At the r2SCAN shifted to the HSE06 gap level, Cs2RbBiF6 (Fm-3m, #225) shows a direct optical absorption onset E_onset at 10 μm⁻¹ of 6.30 eV, a direct optical absorption coefficient α at λ = 589 nm of 0.00 per μm and a limiting efficiency of a 0.5-micrometre-thick solar cell based on the direct absorption spectrum of 0.0 %.